formula	symmetry	method	result
orthorhombic ordered Ni$_{2}$Ge$_{0.5}$Si$_{0.5}$	Pmn2$_{1}$	PET-MAD-S 1.6 (machine-learned potential)	volume of the conventional unit cell (12 atoms) 133.0 Å³
tetragonal InCaSb	P4/nmm	vdW-DF-cx	volume of the conventional unit cell (6 atoms) 180.7 Å³; volume per atom 30.12 Å³
RhPb2	I4/mmm	PBE	volume of the conventional unit cell 146.3 Å³; number of atoms in the cell 6
orthorhombic PtRh$_{2}$Fe	Pmm2	r2SCAN	volume of the conventional unit cell (4 atoms) 55.60 Å³; volume per atom 13.90 Å³
K2SrPbGe2O7	P3	PBEsol	volume of the conventional unit cell (Z = 1) 233.7 Å³; volume per atom 17.98 Å³
orthorhombic SnHgCu$_{2}$Te$_{4}$	Fmm2	SevenNet-l3i5 (machine-learned potential)	volume of the conventional unit cell 998.4 Å³; number of formula units Z 4
tetragonal Al$_{2}$CaSb	P4/mmm	r2SCAN+SOC	volume of the conventional unit cell 90.07 Å³; number of atoms in the cell 4
antifluorite magnesium silicide	-	r2SCAN	volume of the conventional unit cell (12 atoms) 253.3 Å³
tetragonal ZnSnPbSe$_{3}$	I4mm	HSEsol+SOC	volume of the conventional unit cell (12 atoms) 301.3 Å³
rhombohedral graphite (C)	R-3m	r2SCAN+rVV10	volume of the conventional unit cell (hexagonal axes) 52.44 Å³; number of atoms in the cell 6
trigonal SnTi$_{2}$O$_{6}$	P$\bar{3}$1m	r2SCAN	volume of the conventional unit cell 96.75 Å³; number of atoms in the cell 9
TiZnInGa	Pmmm	r2SCAN	volume of the conventional unit cell (Z = 1) 66.84 Å³; volume per atom 16.71 Å³
Ba6AgO2	R-3	r2SCAN+rVV10	volume of the conventional unit cell (hexagonal axes) 1028 Å³; number of formula units Z 3
tetragonal Cu$_{4}$Sc$_{3}$	I4/mmm	PBEsol	volume of the conventional unit cell 223.1 Å³; number of formula units Z 2
monoclinic zirconium diselenide	P2$_{1}$/c	PBEsol	volume of the conventional unit cell (12 atoms) 271.1 Å³
tetragonal vanadyl arsenate	P4/nmm	rVV10	volume of the conventional unit cell 178.2 Å³; number of formula units Z 2; volume per atom 12.73 Å³
triclinic molybdenum oxytetrachloride	P$\bar{1}$	r2SCAN+D4	volume of the conventional unit cell (12 atoms) 289.4 Å³; volume per atom 24.12 Å³
trigonal CuTi$_{3}$C$_{2}$	P$\bar{3}$m1	r2SCAN	volume of the conventional unit cell (Z = 1) 71.88 Å³
monoclinic NbSiN$_{3}$	C2/m	r2SCAN	volume of the conventional unit cell 216.6 Å³; number of atoms in the cell 20
monoclinic N$_{3}$S$_{4}$O$_{2}$F	P2$_{1}$/c	r2SCAN+rVV10	volume of the conventional unit cell 626.4 Å³; number of atoms in the cell 40
rhombohedral RbF$_{3}$	R$\bar{3}$m	r2SCAN+rVV10	volume of the conventional unit cell (hexagonal axes, 12 atoms) 190.9 Å³
tetragonal CsAuBr3 perovskite	I4/mmm	revPBE+D3(BJ)	volume of the conventional unit cell 695.5 Å³; number of atoms in the cell 20; volume per atom 34.78 Å³
monoclinic NbTaGe$_{4}$	P2	PBEsol	volume of the conventional unit cell 285.2 Å³; number of formula units Z 3; volume per atom 15.84 Å³
Ta3AlC	Pm-3m	PBEsol	volume of the conventional unit cell (Z = 1) 76.95 Å³